Computed values

[GGA-PBEsol] monoclinic MgO2Zn (Pm): energy per atom referenced to the Pna21 structure = 1.09 meV/atom
[HSE06 with spin–orbit coupling] orthorhombic BaCuSe2TeY (Cmcm): thermopower S (undoped, T = 900 K) = -43 uV/K
[r2SCAN with HSE06 band edges] rhombohedral OPYZn (R-3m), Ho_Y, in the growth regime where the defect forms most readily: defect formation energy at the valence band maximum (q = 0) = 0.08 eV, defect formation energy at the valence band maximum (q = -1) = 2.07 eV, defect formation energy at the valence band maximum (q = -2) = 4.22 eV
[r2SCAN+D3(BJ)] monoclinic PtSe8Sn2Ta (Pm), sheet, 1-layer-thick film: cleavage energy Ecl = 0.33 J/m^2
[r²SCAN] orthorhombic Rh3Sc2Zr (Cmmm): DOS at the Fermi level = 0.71 per eV per atom
[LDA] rhombohedral Pb3Se5Sn2 (R-3m), (11-20) facet, 8.5 Å thick film: surface electron affinity = 3.90 eV
[r²SCAN] rhombohedral Rh4Ti3Zn (R-3m): average Bader charge of Ti = 1.51 e, average Bader charge of Rh = -1.19 e, average Bader charge of Zn = 0.23 e
[r2SCAN with HSE06 band edges] orthorhombic calcium fluoride, Cu_i (remark: further charges may be stable): photoluminescence linewidth at 300 K for recombination of a conduction-band electron with the defect in charge state +2 = 0.88 eV